Task: estimate the LDA result for a tantalum dopant on a zirconium site (TaZr) (8-fold site) in tetragonal Zr4MnRh3 [P4/mmm, No. 123] (1 in every 16 substituted).
Answer: density of states within about 0.4 eV of the Fermi level 0.852 states/eV per atom

Task: estimate the LDA result for monoclinic Pd3AuIn [C2/c, No. 15].
Answer: density of states within about 0.4 eV of the Fermi level 0.425 states/eV per atom